formula; symmetry; system; method; remark; ZPL position for electron capture by a center of charge 0 [eV]; dFC (electron capture, initial charge state 0) [eV]; mean phonon energy ħω for electron capture at q = 0 [meV]; lower bound to the Huang-Rhys S factor for electron capture at a centre in charge state 0; classical barrier for electron capture by multiphonon emission at a center of charge 0 [eV]; photoluminescence peak energy for radiative recombination of a conduction-band electron with the defect in charge state 0 [eV]
La2WO6; Pmn2_1; point defect Ni_W, Wyckoff site 4b, x = 0.17, y = 0.73, z = 0.99; r²SCAN with HSE06 band edges; further charges may be stable; 2.66; 0.86; 63; 13.6; 0.95; 1.81